First-principles data

With r²SCAN, we obtain for monoclinic Sm$_5$Ir$_2$ (C2/c) a plasma frequency of 2.08 eV, a v$_F$,rms of 2.20 ×10⁵ m/s, a ρλ of 27.0 ×10⁻¹⁶ Ω m², a lowest plasma frequency ω$_p$ of 1.90 eV, a maximum plasma frequency of 2.17 eV and a figure of merit ρλ along the optimal transport axis of 25.0 ×10⁻¹⁶ Ω m².